- monoclinic CaGe₃Se₄ (Pm, no. 6): r²SCAN elastic stiffness C44 11.8 GPa, elastic stiffness C55 8.0 GPa, elastic stiffness C66 40.9 GPa, elastic stiffness C15 5.1 GPa, elastic stiffness C25 2.1 GPa, elastic stiffness C35 -3.7 GPa
- monoclinic Ga₃MnLa₃ (C2/m, no. 12): r²SCAN elastic stiffness C11 68.7 GPa, elastic stiffness C12 45.1 GPa, elastic stiffness C13 36.4 GPa, elastic stiffness C22 98.4 GPa, elastic stiffness C23 22.1 GPa, elastic stiffness C33 87.7 GPa
- monoclinic NiCaP₂O₇ (P2₁/c, no. 14): r²SCAN+U elastic stiffness C44 54.2 GPa, elastic stiffness C55 60.0 GPa, elastic stiffness C66 72.2 GPa, elastic stiffness C15 13.5 GPa, elastic stiffness C25 -22.3 GPa, elastic stiffness C35 23.1 GPa
- Ti2V3C4 (C2/m): r²SCAN elastic stiffness C46 -15.8 GPa
- monoclinic CaSnAs₂O₈ (C2/m, no. 12): r²SCAN elastic stiffness C11 82.1 GPa, elastic stiffness C12 47.6 GPa, elastic stiffness C13 31.9 GPa, elastic stiffness C22 215 GPa, elastic stiffness C23 55.5 GPa, elastic stiffness C33 111 GPa
- orthorhombic Au₂RhLa₅ (Pbam, no. 55): r²SCAN elastic stiffness C44 15.6 GPa, elastic stiffness C55 16.1 GPa, elastic stiffness C66 14.1 GPa
- triclinic V₂O₃F₃ (P1, no. 1): r²SCAN+U elastic stiffness C45 -5.1 GPa, elastic stiffness C46 -5.2 GPa, elastic stiffness C56 14.0 GPa
- monoclinic WErO₄Cl (C2/m, no. 12): r²SCAN (remark: elastically unstable) elastic stiffness C44 17.0 GPa, elastic stiffness C55 37.7 GPa, elastic stiffness C66 0.9 GPa, elastic stiffness C15 10.1 GPa, elastic stiffness C25 -0.1 GPa, elastic stiffness C35 -4.2 GPa
- tetragonal Co₂Ti₂Zr (I4/mmm, no. 139): r²SCAN elastic stiffness C11 218 GPa, elastic stiffness C12 120 GPa, elastic stiffness C13 127 GPa, elastic stiffness C33 213 GPa, elastic stiffness C44 38.8 GPa, elastic stiffness C66 80.1 GPa
- monoclinic AuV₂ (C2/m, no. 12): r²SCAN elastic stiffness C44 82.6 GPa, elastic stiffness C55 67.1 GPa, elastic stiffness C66 74.4 GPa, elastic stiffness C15 -1.1 GPa, elastic stiffness C25 -5.1 GPa, elastic stiffness C35 29.5 GPa
- triclinic C₁₁H₁₁NO₅Zn (P1̄, no. 2): r²SCAN+rVV10 elastic stiffness C45 -3.9 GPa, elastic stiffness C46 -2.7 GPa, elastic stiffness C56 -1.2 GPa
- rhombohedral Cr₂GaMnTe₆ (R3, no. 146): r²SCAN+rVV10 elastic stiffness C11 94.3 GPa, elastic stiffness C12 42.4 GPa, elastic stiffness C13 43.4 GPa, elastic stiffness C33 83.6 GPa, elastic stiffness C44 23.0 GPa, elastic stiffness C14 -2.2 GPa
- monoclinic strontium titanium oxide (P2₁/m, no. 11): r²SCAN elastic stiffness C44 44.7 GPa, elastic stiffness C55 26.3 GPa, elastic stiffness C66 65.3 GPa, elastic stiffness C15 -7.4 GPa, elastic stiffness C25 -3.4 GPa, elastic stiffness C35 8.2 GPa
- tetragonal PdLiH (P4/mmm, no. 123): r²SCAN elastic stiffness C11 261 GPa, elastic stiffness C12 66.6 GPa, elastic stiffness C13 35.7 GPa, elastic stiffness C33 98.9 GPa, elastic stiffness C44 28.3 GPa, elastic stiffness C66 23.1 GPa
- monoclinic La₆AsTe₃S₂ (C2/m, no. 12): r²SCAN+rVV10 elastic stiffness C44 56.1 GPa, elastic stiffness C55 55.9 GPa, elastic stiffness C66 39.4 GPa, elastic stiffness C15 -25.0 GPa, elastic stiffness C25 25.0 GPa, elastic stiffness C35 0.0 GPa
- trigonal Hf₆CO (P3̄1c, no. 163): r²SCAN elastic stiffness C11 256 GPa, elastic stiffness C12 104 GPa, elastic stiffness C13 90.3 GPa, elastic stiffness C33 281 GPa, elastic stiffness C44 88.1 GPa, elastic stiffness C15 -1.9 GPa